First-principles data

When K2AuO2 [I4/mmm] is calculated with HSE06 hybrid DFT, the maximum absolute local magnetic moment on O (atomic-sphere integration) is 0.34 μB and the maximum absolute local magnetic moment on Au (atomic-sphere integration) is 0.24 μB.
When BiTaO4 (bismuth tantalate) [I4_1/a] is calculated with r2SCAN meta-GGA, the wavenumber of the highest-lying longitudinal polar phonon is 786 cm⁻¹.
We ran DFT (PBEsol) on BaSc2As2 [I4/mmm] and found that its density of states N(E) averaged over approximately EF ± 0.2 eV is 0.998 states/eV per atom.
When Ti3O5(OH)2 [C2/m] is calculated with r²SCAN+rVV10, the dNN(O–H) is 0.96 angstrom and the dNN(Ti–O) is 1.74 angstrom.
When Ca3Y3Sn4 [Amm2] is calculated with r2SCAN meta-GGA, the shear modulus μ is 35.7 GPa, the modulus of elasticity is 87.1 GPa, the ν is 0.22, the density is 4.84 g/cc, the bulk modulus −V(∂P/∂V) is 51.8 GPa and the universal anisotropy index A^U is 0.25.
When Ta3B2 [P4/mbm] is calculated with r²SCAN + spin-orbit coupling (remark: The undoped crystal's own electrons and holes change the coefficient by 10 μV/K or more up to 10²¹ per cm³ at 300 K, up to 10²¹ at 600 K and up to 10²¹ at 900 K, and the second set's often at heavier doping and lower temperature too. Those values hang on the overlap, and on giving electrons and holes the same relaxation time. r2SCAN can close a real gap), the intrinsic Seebeck coefficient at room temperature with DOS scattering is -2 uV/K, the intrinsic Seebeck coefficient at 600 K with DOS scattering is -1 uV/K and the intrinsic Seebeck coefficient at 900 K with DOS scattering is -1 uV/K.
We ran AM05 on CeTe3 (cerium tritelluride) [Cmcm] and found that its longitudinal sound speed is 2.30 km/s, its transverse sound velocity is 1.35 km/s and its Debye temp. is 104 K.
When VWRh2 [P4/mmm] is calculated with r2SCAN meta-GGA (remark: metallic, and in good metals electrons carry most of the heat), the B/G is 2.24, the speed of longitudinal sound waves is 5.91 km/s, the transverse speed of sound is 3.13 km/s, the mean acoustic wave velocity is 3.50 km/s, the Debye temp. is 432 K and the κph,min is 1.2 W/m·K.
Measurements on Li2PdF6 (P42/mnm) find a density of 4.02 g/cm³ (Na2SnF6 type, X-ray). When Li2PdF6 [P42/mnm] is calculated with r2SCAN meta-GGA, the ΔE_hull is 0.0 meV/atom, the cohesive energy per atom is 3.69 eV atom⁻¹ and the density is 4.06 g/cc.
We ran r2SCAN meta-GGA on Li3Ag3ZnF8 [R-3m] and found that its average atomic basin volume of lithium from Bader analysis is 2.9 Å^3, its average atomic basin volume of silver from Bader analysis is 17.5 Å^3, its average atomic basin volume of zinc from Bader analysis is 8.1 Å^3 and its average atomic basin volume of fluorine from Bader analysis is 13.2 Å^3.
We ran r²SCAN+rVV10 on a (11-20) slab of CdAlAsTe [R3m] and found that its γ_surf is 0.48 J/m^2.
When Fe5B3 [I4/mcm] is calculated with r2SCAN meta-GGA, the density is 7.22 g/cc, the cohesive energy per atom is 5.48 eV atom⁻¹ and the DOS at EF is 0.456 per eV per atom.
We ran r2SCAN meta-GGA on scheelite-type NaTcO4 [I41/a] and found that its electron effective mass m* is 2.90 m0.
When La4GeSb2 [I-42d] is calculated with r²SCAN+rVV10, the elastic modulus c11 is 102 GPa, the elastic modulus c12 is 35.7 GPa, the elastic modulus c13 is 20.9 GPa, the elastic modulus c33 is 93.1 GPa, the elastic modulus c44 is 23.0 GPa and the elastic modulus c66 is 28.3 GPa.
We ran r²SCAN+rVV10 on Hg3S2Cl2(100) [I2_13] with a GeO2(100) [P4_2/mnm] overlayer and found that its ideal work of separation is 0.44 J/m^2, its minimum atom–atom distance between film and substrate is 2.43 angstrom and its interface dipole barrier is 0.71 eV.
When ZrS(001) [P4/nmm] with an YMg(100) [Pm-3m] overlayer is calculated with r²SCAN+rVV10, the ideal work of separation is 1.52 J/m^2, the minimum atom–atom distance between film and substrate is 2.62 angstrom and the CPD is -0.24 eV.
When Hf3NbFe4 [P4/mmm] is calculated with r2SCAN meta-GGA, the normalized volume derivative of the magnetic moment, (V/M)(dM/dV) is 2.56 and the bulk modulus −V(∂P/∂V) is 163 GPa.
When Ni2B (dinickel boride) [Fm-3m] is calculated with r2SCAN meta-GGA, the real part ε1 of the complex permittivity for 633 nm light is -11 and the ε″(633 nm) is 21.
When GdIrSi3 [I4mm] is calculated with r2SCAN meta-GGA, the elastic modulus c11 is 222 GPa, the elastic modulus c12 is 78.0 GPa, the elastic modulus c13 is 96.7 GPa, the elastic modulus c33 is 252 GPa, the elastic modulus c44 is 69.8 GPa and the elastic modulus c66 is 59.2 GPa.
When Cl on S's site in BaRh2Ge4S6 [Pbca] (site 8c at 0.0 0.55 0.0, in the growth that favours it most) is calculated with r²SCAN with HSE06 band edges, the formation energy with the Fermi level at midgap is 0.92 eV.
We ran r2SCAN meta-GGA on YRh2In [Fm-3m] and found that its per-atom electron population of the occupied In(5p) states is 2.1 and its DOS-weighted average of E − EF over occupied In 5p states is -3.32 eV.
We ran r²SCAN+rVV10 on C13H14N4O5 [P-1] and found that its ΔE_hull is 383 meV/atom, its cohesive energy per atom is 4.77 eV atom⁻¹ and its density is 1.60 g/cc.
We ran r2SCAN meta-GGA on YSc3P4 [Cmmm] and found that its average atomic basin volume of yttrium from Bader analysis is 14.3 Å^3, its average atomic basin volume of scandium from Bader analysis is 10.8 Å^3 and its average atomic basin volume of phosphorus from Bader analysis is 28.1 Å^3.
We ran DFT (PBEsol) on NaCu2AsTe4 [I-42m] and found that its minimum optical phonon frequency ω_min at the Γ point (imaginary modes negative) is -26.70 cm⁻¹.